DFT results

BaSrZnSeO6 in F-43m was studied in HSE (remark: doubtful: the cell and its end members may not have kept one structure), where its energy relative to the composition-weighted average of Ba2ZnSeO6 and Sr2ZnSeO6 in their Fm-3m forms equals 9.679 meV per atom.